Simulation summary

1. BaO12Rh4Sb2 [#87]: r2SCAN volume of the unit cell 964.4 Å³, number of atoms in the cell 76
2. Ag2AsRbS4 [#23]: r²SCAN+rVV10 volume of the unit cell 384.8 Å³, number of formula units Z 2
3. CrMoO4 [#109]: r2SCAN volume of the unit cell 253.2 Å³, number of atoms in the cell 24
4. Ni3N [P6322]: MACE-MPA-0 (machine-learned potential) volume of the unit cell 76.69 Å³, number of formula units Z 2
5. CaLaCdCu [F-43m]: PBEsol volume of the unit cell (Z = 4) 403.1 Å³
6. Ca3O4Pt [#139]: SOGGA11 volume of the unit cell (16 atoms) 229.7 Å³
7. CdNi6Ta [#123]: HISS volume of the unit cell 96.66 Å³, number of formula units Z 1, volume per atom 12.08 Å³
8. ZnZr5 [#189]: MACE-MPA-0 (machine-learned potential) volume of the unit cell (6 atoms) 130.6 Å³
9. GaInP2 [#8]: PBEsol volume of the unit cell 181.6 Å³, number of formula units Z 2
10. Cu2FeGaS4 [C2]: r²SCAN+rVV10 volume of the unit cell 578.9 Å³, number of atoms in the cell 32, volume per atom 18.09 Å³
11. Ge3S4Sn [#6]: PBEsol volume of the unit cell 165.7 Å³, number of formula units Z 1
12. Au4Sc3 [#139]: PBEsol volume of the unit cell 263.7 Å³, number of formula units Z 2, volume per atom 18.83 Å³
13. As2Zn3 [#137]: r²SCAN+rVV10 volume of the unit cell (40 atoms) 800.0 Å³, volume per atom 20.00 Å³
14. CdSb [Pbca]: r²SCAN+D3 volume of the unit cell (Z = 8) 460.3 Å³, volume per atom 28.77 Å³
15. AlBaCu2 [#194]: WC volume of the unit cell 177.3 Å³, number of atoms in the cell 8
16. Ag2CaSiSSe3 [Cm]: r2SCAN volume of the unit cell 406.3 Å³, number of formula units Z 2